First-principles data

[HSE06 + SOC] Li₂PdO₂ (Immm, No. 71), conduction electrons: Seebeck coefficient at 900 K (doping 1e+18 per cm³) = -737 μV/K, Seebeck coefficient at 900 K (doping 1e+19 per cm³) = -539 μV/K, Seebeck coefficient at 900 K (doping 1e+20 per cm³) = -343 μV/K, Seebeck coefficient at 900 K (doping 1e+21 per cm³) = -163 μV/K
[HSE06 + SOC] Ba₂Mg₃F₁₀ (C2/m, No. 12), conduction electrons: Seebeck coefficient at 900 K (doping 1e+18 per cm³) = -549 μV/K, Seebeck coefficient at 900 K (doping 1e+19 per cm³) = -352 μV/K, Seebeck coefficient at 900 K (doping 1e+20 per cm³) = -168 μV/K
[HSE06 + SOC] BiS₂ (C2/m, No. 12), conduction electrons: Seebeck coefficient at 900 K (doping 1e+18 per cm³) = -632 μV/K, Seebeck coefficient at 900 K (doping 1e+19 per cm³) = -444 μV/K, Seebeck coefficient at 900 K (doping 1e+20 per cm³) = -259 μV/K, Seebeck coefficient at 900 K (doping 1e+21 per cm³) = -106 μV/K
[HSE06 + SOC] Ba3Ga2N4 (Pnna), electrons: Seebeck coefficient at 900 K (doping 1e+18 per cm³) = -520 μV/K, Seebeck coefficient at 900 K (doping 1e+19 per cm³) = -324 μV/K, Seebeck coefficient at 900 K (doping 1e+20 per cm³) = -147 μV/K
[HSE06 + SOC] Zn2Ta2O7 (C2/c), electrons: Seebeck coefficient at 900 K (doping 1e+18 per cm³) = -717 μV/K, Seebeck coefficient at 900 K (doping 1e+19 per cm³) = -519 μV/K, Seebeck coefficient at 900 K (doping 1e+20 per cm³) = -322 μV/K, Seebeck coefficient at 900 K (doping 1e+21 per cm³) = -133 μV/K
[HSE06 + SOC] Ga₂Se₂S (Cc, No. 9), p-type transport: Seebeck coefficient at 900 K (doping 1e+18 per cm³) = 704 μV/K, Seebeck coefficient at 900 K (doping 1e+19 per cm³) = 506 μV/K, Seebeck coefficient at 900 K (doping 1e+20 per cm³) = 312 μV/K, Seebeck coefficient at 900 K (doping 1e+21 per cm³) = 141 μV/K
[r2SCAN + SOC] Sr2MgWN4 (Pmmn), holes: Seebeck coefficient at 900 K (doping 1e+18 per cm³) = 829 μV/K, Seebeck coefficient at 900 K (doping 1e+19 per cm³) = 631 μV/K, Seebeck coefficient at 900 K (doping 1e+20 per cm³) = 432 μV/K, Seebeck coefficient at 900 K (doping 1e+21 per cm³) = 236 μV/K
[HSE06 + SOC] Hg₂OCl (C2/c, No. 15), p-type transport: Seebeck coefficient at 900 K (doping 1e+18 per cm³) = 736 μV/K, Seebeck coefficient at 900 K (doping 1e+19 per cm³) = 538 μV/K, Seebeck coefficient at 900 K (doping 1e+20 per cm³) = 341 μV/K, Seebeck coefficient at 900 K (doping 1e+21 per cm³) = 151 μV/K
[r2SCAN + SOC] Ca₆HfO₈ (Fm-3m, No. 225), conduction electrons: Seebeck coefficient at 900 K (doping 1e+18 per cm³) = -703 μV/K, Seebeck coefficient at 900 K (doping 1e+19 per cm³) = -505 μV/K, Seebeck coefficient at 900 K (doping 1e+20 per cm³) = -309 μV/K, Seebeck coefficient at 900 K (doping 1e+21 per cm³) = -134 μV/K
[HSE06 + SOC] TaTc (Pm-3m), holes: Seebeck coefficient at 900 K (doping 1e+18 per cm³) = 10 μV/K, Seebeck coefficient at 900 K (doping 1e+19 per cm³) = 10 μV/K, Seebeck coefficient at 900 K (doping 1e+20 per cm³) = 10 μV/K, Seebeck coefficient at 900 K (doping 1e+21 per cm³) = 10 μV/K
[r2SCAN + SOC] TlF (Pbcm), electrons: Seebeck coefficient at 900 K (doping 1e+18 per cm³) = -644 μV/K, Seebeck coefficient at 900 K (doping 1e+19 per cm³) = -446 μV/K, Seebeck coefficient at 900 K (doping 1e+20 per cm³) = -252 μV/K, Seebeck coefficient at 900 K (doping 1e+21 per cm³) = -92 μV/K
[r2SCAN + SOC] La₂MoO₆ (I4₁/acd, No. 142), p-type transport: Seebeck coefficient at 900 K (doping 1e+18 per cm³) = 834 μV/K, Seebeck coefficient at 900 K (doping 1e+19 per cm³) = 636 μV/K, Seebeck coefficient at 900 K (doping 1e+20 per cm³) = 437 μV/K, Seebeck coefficient at 900 K (doping 1e+21 per cm³) = 237 μV/K
[HSE06 + SOC] HfS₃ (Cmcm, No. 63), p-type transport: Seebeck coefficient at 900 K (doping 1e+18 per cm³) = 726 μV/K, Seebeck coefficient at 900 K (doping 1e+19 per cm³) = 528 μV/K, Seebeck coefficient at 900 K (doping 1e+20 per cm³) = 337 μV/K, Seebeck coefficient at 900 K (doping 1e+21 per cm³) = 174 μV/K
[HSE06 + SOC] Li2TiSiO5 (P4/nmm), electrons: Seebeck coefficient at 900 K (doping 1e+18 per cm³) = -804 μV/K, Seebeck coefficient at 900 K (doping 1e+19 per cm³) = -606 μV/K, Seebeck coefficient at 900 K (doping 1e+20 per cm³) = -408 μV/K, Seebeck coefficient at 900 K (doping 1e+21 per cm³) = -212 μV/K
[HSE06 + SOC] aluminate sodalite Ca₄Al₆O₁₂S, conduction electrons: Seebeck coefficient at 900 K (doping 1e+18 per cm³) = -531 μV/K, Seebeck coefficient at 900 K (doping 1e+19 per cm³) = -335 μV/K, Seebeck coefficient at 900 K (doping 1e+20 per cm³) = -153 μV/K
[r2SCAN + SOC] Y₃ONS₂ (C2/m, No. 12), p-type transport: Seebeck coefficient at 900 K (doping 1e+18 per cm³) = 711 μV/K, Seebeck coefficient at 900 K (doping 1e+19 per cm³) = 513 μV/K, Seebeck coefficient at 900 K (doping 1e+20 per cm³) = 317 μV/K, Seebeck coefficient at 900 K (doping 1e+21 per cm³) = 141 μV/K
[r2SCAN + SOC] cubic double perovskite Ba₂ZnWO₆, conduction electrons: Seebeck coefficient at 900 K (doping 1e+18 per cm³) = -791 μV/K, Seebeck coefficient at 900 K (doping 1e+19 per cm³) = -593 μV/K, Seebeck coefficient at 900 K (doping 1e+20 per cm³) = -395 μV/K, Seebeck coefficient at 900 K (doping 1e+21 per cm³) = -199 μV/K
[HSE06 + SOC] Ca₂Pd₃O₈ (R-3m, No. 166), conduction electrons: Seebeck coefficient at 900 K (doping 1e+18 per cm³) = -785 μV/K, Seebeck coefficient at 900 K (doping 1e+19 per cm³) = -586 μV/K, Seebeck coefficient at 900 K (doping 1e+20 per cm³) = -388 μV/K, Seebeck coefficient at 900 K (doping 1e+21 per cm³) = -188 μV/K
[r2SCAN + SOC] Na₂Mg(SeO₄)₂·2H₂O (P-1, No. 2), p-type transport (remark: The holes are so heavy that they may hop rather than move in bands, which the calculation assumes): Seebeck coefficient at 900 K (doping 1e+18 per cm³) = 879 μV/K, Seebeck coefficient at 900 K (doping 1e+19 per cm³) = 681 μV/K, Seebeck coefficient at 900 K (doping 1e+20 per cm³) = 483 μV/K, Seebeck coefficient at 900 K (doping 1e+21 per cm³) = 286 μV/K
[r2SCAN + SOC] SiO₂ (Cmc2₁, No. 36), p-type transport (remark: The holes are so heavy that they may hop rather than move in bands, which the calculation assumes): Seebeck coefficient at 900 K (doping 1e+18 per cm³) = 811 μV/K, Seebeck coefficient at 900 K (doping 1e+19 per cm³) = 612 μV/K, Seebeck coefficient at 900 K (doping 1e+20 per cm³) = 414 μV/K, Seebeck coefficient at 900 K (doping 1e+21 per cm³) = 217 μV/K
[HSE06 + SOC] Ag₂BiO₃ (Pnn2, No. 34), conduction electrons: Seebeck coefficient at 900 K (doping 1e+18 per cm³) = -744 μV/K, Seebeck coefficient at 900 K (doping 1e+19 per cm³) = -550 μV/K, Seebeck coefficient at 900 K (doping 1e+20 per cm³) = -352 μV/K, Seebeck coefficient at 900 K (doping 1e+21 per cm³) = -155 μV/K
[r2SCAN + SOC] Dy2O3 (Ia-3), holes (remark: The holes are so heavy that they may hop rather than move in bands, which the calculation assumes): Seebeck coefficient at 900 K (doping 1e+18 per cm³) = 846 μV/K, Seebeck coefficient at 900 K (doping 1e+19 per cm³) = 648 μV/K, Seebeck coefficient at 900 K (doping 1e+20 per cm³) = 449 μV/K, Seebeck coefficient at 900 K (doping 1e+21 per cm³) = 252 μV/K
[r2SCAN + SOC] Rh2S3 (Pbcn), holes (remark: The undoped crystal's own electrons and holes change the coefficient by 10 μV/K or more up to 10¹⁹ per cm³ at 600 K and up to 10²⁰ at 900 K, and the second set's often at heavier doping and lower temperature too. Those values hang on the gap, and on giving electrons and holes the same relaxation time. r2SCAN usually makes a gap too narrow): Seebeck coefficient at 900 K (doping 1e+18 per cm³) = 35 μV/K, Seebeck coefficient at 900 K (doping 1e+19 per cm³) = 124 μV/K, Seebeck coefficient at 900 K (doping 1e+20 per cm³) = 283 μV/K, Seebeck coefficient at 900 K (doping 1e+21 per cm³) = 164 μV/K
[HSE06 + SOC] CaTi2O5 (Pmmn), holes: Seebeck coefficient at 900 K (doping 1e+18 per cm³) = 856 μV/K, Seebeck coefficient at 900 K (doping 1e+19 per cm³) = 658 μV/K, Seebeck coefficient at 900 K (doping 1e+20 per cm³) = 460 μV/K, Seebeck coefficient at 900 K (doping 1e+21 per cm³) = 263 μV/K